DFT-r2SCAN run on ScGa2Ge (scandium gallium germanide) (space group P4/mmm) finished: atomic volume = 17.4 Å^3/atom
r2SCAN+U run on MgMnSc2O6 (magnesium manganese scandium oxide) (space group R-3) finished: formation energy = -3.08 eV atom⁻¹
r2SCAN+rVV10 shifted to the HSE06 gap run on Li2Ba2SbAs (space group P-6m2) finished: calculated absorption onset relative to the band gap = 0.18 eV, direct absorption onset at α = 10 μm⁻¹ = 2.09 eV, absorption coefficient at 589 nm from direct transitions = 11 per μm, ideal PCE at 0.5 μm absorber thickness (direct transitions only) = 26.6 %
DFT-r2SCAN run on Pd20Ag3P6 (palladium silver phosphide) (space group Fm-3m) finished: shortest Pd–P bond length = 2.36 angstrom, shortest Pd–Ag bond length = 2.79 angstrom
DFT-r2SCAN run on intermetallic MgIr6Ga5 (space group Cmmm) finished: atomic volume = 13.9 Å^3/atom
DFT-r2SCAN run on Ho2ZrS5 (holmium zirconium sulfide) (space group Pnma) (remark: without LO-TO splitting) finished: top zone-centre optical mode = 366 cm^-1
DFT-r2SCAN run on LuAlCO (space group P63mc) finished: electron DOS effective mass = 1.4 m₀, effective density of states for electrons at T = 300 K = 4.2e+19 cm^-3, gap to the next-higher conduction band = 0.16 eV, hole eff. mass = 0.89 m₀, m_dh* = 1.8 m₀, N_v at 300 K = 5.9e+19 cm^-3
OFR2 run on WHfTiS6 (space group P312) (remark: doubtful) finished: atomic volume = 19.2 Å^3/atom
DFT-PBEsol run on Ge3Si7 (space group I-4m2) finished: min. optical phonon freq. at Γ (imag. as negative) = 73.92 cm^-1
r2SCAN + SOC run on Zn2TiO4 (zinc titanium oxide) (space group Fd-3m), CB electrons finished: absolute Seebeck coefficient S(T = 600 K) at doping level N = 1e+18 cm⁻³ = -876 μV/K, absolute Seebeck coefficient S(T = 600 K) at doping level N = 1e+19 cm⁻³ = -678 μV/K, absolute Seebeck coefficient S(T = 600 K) at doping level N = 1e+20 cm⁻³ = -479 μV/K, absolute Seebeck coefficient S(T = 600 K) at doping level N = 1e+21 cm⁻³ = -280 μV/K
M05-2X run on Zn6Te5S (space group Cm), (001) in-plane biaxial strain of +2%, no out-of-plane cell relaxation finished: calculated band gap E_g = 4.07 eV
DFT-r2SCAN run on Sc3Ni2Zn4 (space group C2/m) finished: spectral extent of optical hyperbolicity = 0.00 eV, absorptive part ε_2 of the interband dielectric function averaged from 800 to 2500 nm = 46
PET-OMat-S (machine-learned potential) run on Pt2TiPdSiGe (space group P4mm) finished: enthalpy of mixing ΔH_mix from the P4mm end members Pt2Pd2SiGe and Pt2Ti2SiGe = 111.1 meV/atom
DFT-r2SCAN run on YIn3 on H-terminated diamond(111) finished: interfacial energy per unit area (γ_int) = -0.28 J/m2
r2SCAN with HSE06 band edges run on MgP2 (magnesium phosphide) (space group P43212), O at the P position, 8b (0.2, 0.72, 0.44) finished: ZPL energy for electron capture by the +1 charge state = 1.11 eV, structural relaxation energy after a defect of charge +1 captures an electron = 0.84 eV, ⟨ħω⟩ (e⁻ capture, initial q = +1) = 19 meV, lower-bound Huang-Rhys factor for capture of an electron by the defect with charge +1 = 44.3, classical barrier height E_b for radiationless electron capture at defect charge +1 = 0.02 eV
DFT-HSE06 run on CaZnOS (space group P63mc) finished: net magnetic moment μ = 0.00 Bohr magnetons per atom